Simulation summary

orthorhombic AsO7Y3 [#63], free carriers (electrons) by r2SCAN + SOC → Seebeck coefficient (1e+18 cm⁻³ doping, 300 K) -452 uV/K, Seebeck coefficient (1e+19 cm⁻³ doping, 300 K) -259 uV/K, Seebeck coefficient (1e+20 cm⁻³ doping, 300 K) -97 uV/K, Seebeck coefficient (1e+21 cm⁻³ doping, 300 K) -28 uV/K
orthorhombic Al4CoFeY2 [#38] by r²SCAN → stiffness matrix element C11 149 GPa, stiffness matrix element C12 86.0 GPa, stiffness matrix element C13 51.7 GPa, stiffness matrix element C22 156 GPa, stiffness matrix element C23 56.8 GPa, stiffness matrix element C33 123 GPa
monoclinic AsS5Sc6 [#12] by r²SCAN → reflectance trough wavelength 480 nm, R_min at the reflectivity dip 7 %
triclinic C14H12N2Se4 [#2] by r2SCAN+D3(BJ) → volume per atom 10.9 Å3/atom
rhombohedral Cu2InRuSc4 [#166] by r²SCAN → reflectance trough wavelength 700 nm, R_min at the reflectivity dip 41 %
trigonal Hf3Pt2 [#164] by PET-MAD-S 1.6 (machine-learned potential) → stiffness matrix element C44 15.21 GPa, Poisson's ratio (Hill) 0.433, speed of sound (longitudinal, polycrystalline) 3.349 km s⁻¹, transverse elastic wave velocity in the polycrystal 1.149 km s⁻¹, Debye temperature Θ_D from the average sound velocity 141.4 K
trigonal AsS2Y3 [#164] by r²SCAN → magnetic moment 0.00 μB/atom
cubic InTe [#225], strained +4.5% in shear between [001] and [110] by SevenNet-l3i5 (machine-learned potential) → minimum optical phonon frequency ω_min at the Γ point (imaginary modes negative) 85.14 cm⁻¹
monoclinic HfS4Sn [#10] by LDA (remark: doubtful: it includes the strain energy of another functional's geometry) → E_mix (ref. HfS2 and SnS2, both P-3m1) 68.17 meV per atom
beta-In2Se3 [R-3m] by HSE06+D3(BJ) → calculated electronic band gap 0.62 eV [measured: band gap = 1.42 eV (β, single crystal, extrapolated to 0 K, assuming intrinsic conduction, electrical conductivity)]
hexagonal GaHfPt [#190] by r²SCAN → principal EFG component V_zz at the Hf site -12.5 ×10²¹ V/m², abs(C_Q) for Hf 1018 MHz, highest ν_NQR(Hf) 202 MHz, principal EFG component V_zz at the Ga site 3.57 ×10²¹ V/m², asymmetry parameter η of the Ga EFG tensor 0.77
SrPdZn2In [Imm2] by r²SCAN → DOS at E_F 0.52 per eV per atom
amorphous Hf51Al20Y15La14 oxide by r2SCAN+rVV10 (remark: a learned potential made the glass) → harmonic specific heat at 100 K 0.139 J g⁻¹ K⁻¹, harmonic specific heat at 150 K 0.207 J g⁻¹ K⁻¹, harmonic specific heat at 200 K 0.261 J g⁻¹ K⁻¹, harmonic specific heat at 250 K 0.301 J g⁻¹ K⁻¹, harmonic specific heat at 300 K 0.330 J g⁻¹ K⁻¹, harmonic specific heat at 400 K 0.368 J g⁻¹ K⁻¹
Ca3Zn2Sb4 [C2/m] by r2SCAN+rVV10 → DOS at E_F 0.39 per eV per atom
rhombohedral B6O18RhSr6Y [#148] by r²SCAN → Bader partial charge averaged over Sr sites 1.66 e, Bader partial charge averaged over Y sites 2.29 e, Bader partial charge averaged over Rh sites 1.39 e, Bader partial charge averaged over B sites 2.39 e, Bader partial charge averaged over O sites -1.55 e
tetragonal CuPdZr2 [#123] by r²SCAN → unscreened Drude plasma frequency ħω_p 4.30 eV, lowest plasmon energy 13.12 eV, plasmonic quality factor −ε_1/ε_2 at 633 nm 0.55, solar energy absorption of an opaque layer 36 %, daylight transmittance of a 10 nm film 38 %, width of the hyperbolic frequency range 0.00 eV
orthorhombic CrNbSi [#62] by r²SCAN → shortest Cr–Si distance 2.44 Å, shortest Nb–Si distance 2.62 Å
orthorhombic La3ScTe6 [#58] by r2SCAN+rVV10 → Bader partial charge averaged over La sites 1.72 e, Bader partial charge averaged over Sc sites 1.70 e, Bader partial charge averaged over Te sites -1.14 e
hexagonal NiTe2Y3Zr3 [#189] by r²SCAN → free-carrier plasma frequency 2.46 eV, RMS Fermi velocity 2.93 ×10⁵ m/s, electrical resistivity times electron MFP 24.2 ×10⁻¹⁶ Ω m², ħω_p,min 1.68 eV, max. plasma freq. 3.54 eV, electrical resistivity times electron mean free path (ρ·λ) for transport along the best axis 11.6 ×10⁻¹⁶ Ω m²
ScTiFe4 [F-43m] by r²SCAN → volume per atom 14.0 Å3/atom
Ag2PO4 [Fddd] by r²SCAN → abs(C_Q) for O 4.72 MHz, highest ν_NQR(O) 1.27 MHz
orthorhombic AuCdCsS2 [#67], geometry: r2SCAN-rVV10 by DD-RSH-CAM with spin-orbit coupling → calculated direct band gap 3.91 eV
Th2Rh2Pt4Ga [C2/m], (001) surface by RPBE → RPBE-calculated hydrogen adsorption energy ΔE_H* -0.11 eV, RPBE-calculated adsorption energy E_ads for CH3 1.25 eV, ΔE_H* − ΔE_CH3* from RPBE -1.36 eV
SrMgAg2 [P63/mmc] by MS2 → magnetic moment 0.00 μB/atom
monoclinic ordered Zr0.5Ti0.5Se2 [#10], biaxially strained by -1.5% in the (100) plane by rVV10 → density of states N(E) averaged over approximately E_F ± 0.2 eV 0.227 states/eV per atom, ΔE vs. the undeformed cell 4.072 meV per atom, average in-plane normal stress (+ tensile, − compressive) -1.830 GPa
tetragonal Ga6IrY [#123], 193Ir Mössbauer spectrum by r²SCAN → iridium isomer shift referenced to metallic iridium 0.30 mm/s
Na2CuRhO4 [P2/m] by r²SCAN → incompressibility 129 GPa
monoclinic Co2CrTa2V [#12] by HSE06 → enthalpy of formation 0.21 eV per atom
monoclinic ordered Cs0.5Na0.5RuO4 [#12] by r2SCAN shifted to the HSE06 gap → RI (long-wavelength limit) 1.94, electronic contribution to the dielectric constant 3.75, real part of the complex refractive index at 589 nm 1.95, long-wavelength birefringence 0.102, optical anisotropy Δn (589 nm) 0.073, direct absorption edge (α = 1 μm⁻¹) 1.59 eV
Y2PTe [R3m] by r2SCAN+rVV10 → occupied Te 5p band centre relative to E_F -3.51 eV
tetragonal AgCu2S4Ta [#111] by r²SCAN → highest LO frequency of the IR-active modes 410 cm⁻¹
rhombohedral AuPd [#166], (10-11) face by RPBE → surface energy γ 1.04 J/m^2